Calculated properties

Within HSE06, Li3Sc6Pt4Sb7 in R3 is found to have a conventional cell volume (hexagonal axes, Z = 3) of 1307 Å³.

monoclinic NiCoFeMnB₄ in Pm, monoclinic was studied in r2SCAN, where its conventional cell volume (Z = 1) equals 64.00 Å³.